According to r2SCAN+D3, Ag<sub>4</sub>V<sub>2</sub>O<sub>7</sub> (Pbca, No. 61) has a cell length a of 10.857 Å, a cell parameter along the b axis of 13.623 Å and a cell parameter along the c axis of 18.556 Å.